First-principles data

PET-OMat-S (machine-learned potential) gives FeCoPd2Mn2Ni2 (space group P2/m, no. 10) a bulk modulus of 65 GPa.
DFT-r2SCAN gives AuTl2Sn3 (space group Cm, no. 8) a bulk modulus of 40 GPa.
DFT-r2SCAN predicts that SrCa3Ga4 (space group P4/mmm) has a bulk modulus of 40 GPa.
DFT-r2SCAN gives V4Os (space group P42/m, no. 84) a bulk modulus of 245 GPa.
DFT-HSE06 gives ScVSb (space group I4/mmm, no. 139) a bulk modulus of 114 GPa.
DFT-r2SCAN gives Sr2Rh3IrGa4 (space group P-4m2, no. 115) a bulk modulus of 108 GPa.
DFT-r2SCAN gives Fe2TiSi (space group Cm, no. 8) a bulk modulus of 170 GPa.
r2SCAN+U gives Mg2VO3 (space group P-3m1, no. 164) a bulk modulus of 172 GPa.
DFT-PBEsol gives Be2Zn3S3Se2 (space group R3m, no. 160) a bulk modulus of 78 GPa.
DFT-PBEsol gives ZrRuSe (space group F-43m, no. 216) a bulk modulus of 159 GPa.
HSE06+D3 predicts that ceria (CeO2) (space group Fm-3m, no. 225) has a bulk modulus of 219 GPa. In experiments on it, the bulk modulus is 220 GPa (fluorite).
PET-MAD-S 1.6 (machine-learned potential) gives HfBiSb (space group Pma2) (2 + 2 superlattice) a bulk modulus of 84 GPa.
DFT-r2SCAN gives TmPt9Sn2 (space group P-3m1, no. 164) a bulk modulus of 215 GPa.
r2SCAN+rVV10 predicts that Cd3Ta6O11 (space group P-3m1, no. 164) has a bulk modulus of 193 GPa.
r2SCAN+rVV10 gives KBaPSe4 (space group Pnma, no. 62) a bulk modulus of 20 GPa.
DFT-r2SCAN gives NbCuSi2 (space group P4/nmm, no. 129) a bulk modulus of 173 GPa.
PET-OMat-S (machine-learned potential) predicts that LuZr2N3 (space group P-3m1, no. 164) has a bulk modulus of 215 GPa.
DFT-r2SCAN predicts that Sc2Pt9Zn (space group P4/mmm) has a bulk modulus of 223 GPa.
MACE-MPA-0 (machine-learned potential) predicts that LuTaO4 (space group I-4m2, no. 119) (remark: doubtful: the cell is unstable against strain in DFT) has a bulk modulus of 170 GPa.
DFT-r2SCAN predicts that Cr2GaC (space group P63/mmc, no. 194) has a bulk modulus of 143 GPa. In the lab, Cr2GaC (P63/mmc) shows a bulk modulus of 188 GPa (MAX phase).
DFT-r2SCAN predicts that Sr3Pb2Ti6SnO18 (space group Cm, no. 8) has a bulk modulus of 68 GPa.
DFT-r2SCAN gives AlTaO4 (space group Pbcn, no. 60) a bulk modulus of 262 GPa.
MACE-MPA-0 (machine-learned potential) predicts that MnAl2Pd9 (space group P-3m1, no. 164) has a bulk modulus of 148 GPa.
DFT-PBEsol gives In3GaSb2As6 (space group P3m1, no. 156) a bulk modulus of 44 GPa.